Calculated properties

r2SCAN meta-GGA run on LiRuO4 (Cmcm) finished: CIELAB lightness = 52, CIE a* = 2, yellowness (b*) = -9, chroma in the CIE L*a*b* colour space = 9